AlGa2In3N6 (P3m1) by GGA-PBEsol => atomic volume 13.2 Å3/atom
SrBa2Cl6 (P-62m), +1.5% shear, axes [1-100] and [0001] by GGA-PBEsol => static ε_r 10.2
Ti3MnSe6 (R-3) by r²SCAN => Pugh's ratio B/G 1.38, v_l 4.34 km/s, transverse sound velocity 2.64 km/s, average sound speed v_avg 2.92 km/s, Debye temperature θ_D 314 K, minimum lattice contribution to the thermal conductivity 0.70 W/(m·K)
ScBi3S6 (P21/m) by r²SCAN+rVV10 => average QTAIM atomic volume of Bi 23.0 Å³, average QTAIM atomic volume of Sc 10.9 Å³, average QTAIM atomic volume of S 26.9 Å³